1. CuYTe2 (P2/m, monoclinic): r²SCAN highest principal lattice thermal conductivity (LTC) at 300 K from an r2SCAN phonon BTE calculation 2.38 W m-1 K-1
2. BiInNi2Zr2 (I-42d, tetragonal), temperature: 300: r2SCAN+rVV10 highest principal lattice thermal conductivity (LTC) at 300 K from an r2SCAN phonon BTE calculation 11.20 W m-1 K-1, average lattice thermal conductivity κ_L at 300 K without isotope scattering (Boltzmann transport equation, r2SCAN) 10.72 W m-1 K-1, r2SCAN BTE 4ph share of heat-carrying phonon scattering at T = 300 K 3.0 %, r2SCAN BTE mean free path Λ_50 at 50% thermal conductivity accumulation at 300 K 71.4 nm, r2SCAN phonon thermal conductivity in the a direction at 300 K from Boltzmann transport theory 11.20 W m-1 K-1, κ_L along b at 300 K (r2SCAN, phonon BTE) 11.20 W m-1 K-1
3. In3TlTe5 (R32, rhombohedral), temperature: 300: r2SCAN+rVV10 highest principal lattice thermal conductivity (LTC) at 300 K from an r2SCAN phonon BTE calculation 0.50 W m-1 K-1, average lattice thermal conductivity κ_L at 300 K without isotope scattering (Boltzmann transport equation, r2SCAN) 0.41 W m-1 K-1, r2SCAN BTE 4ph share of heat-carrying phonon scattering at T = 300 K 12.1 %, r2SCAN BTE mean free path Λ_50 at 50% thermal conductivity accumulation at 300 K 45.2 nm, r2SCAN phonon thermal conductivity in the a direction at 300 K from Boltzmann transport theory 0.36 W m-1 K-1, κ_L along b at 300 K (r2SCAN, phonon BTE) 0.36 W m-1 K-1
4. CaGd2Te4 (C2/m), temperature: 300: r²SCAN (remark: without scattering by spins) highest principal lattice thermal conductivity (LTC) at 300 K from an r2SCAN phonon BTE calculation 3.59 W m-1 K-1, average lattice thermal conductivity κ_L at 300 K without isotope scattering (Boltzmann transport equation, r2SCAN) 2.54 W m-1 K-1, r2SCAN phonon thermal conductivity in the a direction at 300 K from Boltzmann transport theory 2.23 W m-1 K-1, κ_L along b at 300 K (r2SCAN, phonon BTE) 3.59 W m-1 K-1, lattice thermal conductivity κ_L in the c direction at 300 K from the phonon BTE with the r2SCAN functional 1.88 W m-1 K-1
5. monoclinic ZnAs2: r2SCAN+rVV10 highest principal lattice thermal conductivity (LTC) at 300 K from an r2SCAN phonon BTE calculation 12.85 W m-1 K-1
6. SnMgN2 (Pna21, orthorhombic): r²SCAN highest principal lattice thermal conductivity (LTC) at 300 K from an r2SCAN phonon BTE calculation 49.38 W m-1 K-1
7. GePN3 (Cc), temperature: 300: r²SCAN highest principal lattice thermal conductivity (LTC) at 300 K from an r2SCAN phonon BTE calculation 59.81 W m-1 K-1, average lattice thermal conductivity κ_L at 300 K without isotope scattering (Boltzmann transport equation, r2SCAN) 53.99 W m-1 K-1, r2SCAN BTE 4ph share of heat-carrying phonon scattering at T = 300 K 4.4 %, r2SCAN BTE mean free path Λ_50 at 50% thermal conductivity accumulation at 300 K 364.7 nm, r2SCAN phonon thermal conductivity in the a direction at 300 K from Boltzmann transport theory 43.23 W m-1 K-1, κ_L along b at 300 K (r2SCAN, phonon BTE) 51.87 W m-1 K-1
8. Ge3TeSe2 (P3m1): r2SCAN+rVV10 highest principal lattice thermal conductivity (LTC) at 300 K from an r2SCAN phonon BTE calculation 2.55 W m-1 K-1